compound & symmetry & experimental value & functional & result \\
\hline
F4 Mg1 Yb1 & C2/c & - & r2SCAN & E$_{hull}$ 42 meV atom⁻¹; E$_{coh}$ 5.10 eV/atom; total DOS at the Fermi energy 0.25 per eV per atom; bare Sommerfeld coefficient 3.54 mJ/(mol K²); mass density 5.96 g/cm3; ΔE$_f$ with SOC -3.871 eV/atom \\
HfNi12Ga3 & P4/mmm & - & r2SCAN & E$_{hull}$ 4 meV atom⁻¹; E$_{coh}$ 4.75 eV/atom; total DOS at the Fermi energy 0.56 per eV per atom; bare Sommerfeld coefficient 21.0 mJ/(mol K²); mass density 9.89 g/cm3; ΔE$_f$ with SOC -0.331 eV/atom \\
Ag1 Co2 Sc5 & I4/mcm & - & r2SCAN & E$_{hull}$ 59 meV atom⁻¹; E$_{coh}$ 4.24 eV/atom; total DOS at the Fermi energy 0.84 per eV per atom; bare Sommerfeld coefficient 15.76 mJ/(mol K²); mass density 4.89 g/cm3 \\
Er1 Ga4 V2 & I4/mmm & - & r2SCAN & E$_{hull}$ 0.0 meV atom⁻¹; total DOS at the Fermi energy 0.48 per eV per atom; bare Sommerfeld coefficient 7.98 mJ/(mol K²); mass density 7.96 g/cm3; total mag. moment w/o 4f contribution 0.00 μB per formula unit \\
Au1 In2 Ti1 & P4/mmm & - & r2SCAN & E$_{hull}$ 57 meV atom⁻¹; E$_{coh}$ 3.51 eV/atom; total DOS at the Fermi energy 0.49 per eV per atom; bare Sommerfeld coefficient 4.68 mJ/(mol K²); mass density 10.22 g/cm3; ΔE$_f$ with SOC -0.291 eV/atom \\
Gd & Fm$\bar{3}$m & Gd (P63/mmc): cohesive energy 95 kcal/mol, or 4.12 eV per atom; Gd (hexagonal, P63/mmc): density 7.9 g/cm³ (single crystal, 298 K); Gd (α, P63/mmc): Sommerfeld coefficient 4.48 mJ/(mol K²) & r2SCAN & E$_{hull}$ 64 meV atom⁻¹; E$_{coh}$ 3.96 eV/atom; total DOS at the Fermi energy 0.96 per eV per atom; bare Sommerfeld coefficient 2.26 mJ/(mol K²); mass density 7.50 g/cm3 \\
Sr2Co2P2N & C2/m & - & r2SCAN & E$_{hull}$ 98 meV atom⁻¹; E$_{coh}$ 4.34 eV/atom; total DOS at the Fermi energy 0.23 per eV per atom; bare Sommerfeld coefficient 3.85 mJ/(mol K²); mass density 5.03 g/cm3 \\
PdPt3Si2 & Pmc21 & - & r2SCAN & E$_{hull}$ 54 meV atom⁻¹; E$_{coh}$ 5.78 eV/atom; total DOS at the Fermi energy 0.16 per eV per atom; bare Sommerfeld coefficient 2.28 mJ/(mol K²); mass density 14.2 g/cm3; ΔE$_f$ with SOC -0.671 eV/atom \\
Er9 Fe10 Ge10 & Immm & - & r2SCAN & E$_{hull}$ 47 meV atom⁻¹; total DOS at the Fermi energy 0.49 per eV per atom; bare Sommerfeld coefficient 33.3 mJ/(mol K²); mass density 9.09 g/cm3; total mag. moment w/o 4f contribution 0.00 μB per formula unit \\
Sr2Rh5B4 & Fmmm & - & r2SCAN & E$_{hull}$ 1 meV atom⁻¹; E$_{coh}$ 5.69 eV/atom; total DOS at the Fermi energy 0.41 per eV per atom; bare Sommerfeld coefficient 10.7 mJ/(mol K²); mass density 7.76 g/cm3 \\
C3 Cr4 Ti2 Zn3 & C2/c & - & r2SCAN & E$_{hull}$ 85 meV atom⁻¹; E$_{coh}$ 4.50 eV/atom; total DOS at the Fermi energy 0.27 per eV per atom; bare Sommerfeld coefficient 7.7 mJ/(mol K²); mass density 6.20 g/cm3 \\
Cu1 In3 Y4 & P4/mmm & - & r2SCAN & E$_{hull}$ 39 meV atom⁻¹; E$_{coh}$ 3.96 eV/atom; total DOS at the Fermi energy 0.60 per eV per atom; bare Sommerfeld coefficient 11.44 mJ/(mol K²); mass density 6.32 g/cm3 \\
Rh4Zn2GaGe & P4/mmm & - & r2SCAN & E$_{hull}$ 1 meV atom⁻¹; E$_{coh}$ 4.55 eV/atom; total DOS at the Fermi energy 0.17 per eV per atom; bare Sommerfeld coefficient 3.20 mJ/(mol K²); mass density 10.64 g/cm3 \\
In4Ga5Sn2 & P2/m & - & r2SCAN & E$_{hull}$ 108 meV atom⁻¹; E$_{coh}$ 2.65 eV/atom; total DOS at the Fermi energy 0.39 per eV per atom; bare Sommerfeld coefficient 10.0 mJ/(mol K²); mass density 6.61 g/cm3; ΔE$_f$ with SOC 0.109 eV/atom \\
antifluorite Rh$_2$P & - & density 9.13 g/cm³ (cubic) & r2SCAN & E$_{hull}$ 0.0 meV atom⁻¹; E$_{coh}$ 5.60 eV/atom; total DOS at the Fermi energy 0.30 per eV per atom; bare Sommerfeld coefficient 2.13 mJ/(mol K²); mass density 9.42 g/cm3 \\
Ag4 Sc3 & I4/mmm & - & r2SCAN & E$_{hull}$ 28 meV atom⁻¹; E$_{coh}$ 3.62 eV/atom; total DOS at the Fermi energy 0.43 per eV per atom; bare Sommerfeld coefficient 7.07 mJ/(mol K²); mass density 6.89 g/cm3 \\